Calculated properties

crystal & symmetry & method & bandgap (r2SCAN, SOC included) [eV] \\
\hline
monoclinic caustic potash & P21/c, #14 & r²SCAN + SOC & 4.56 \\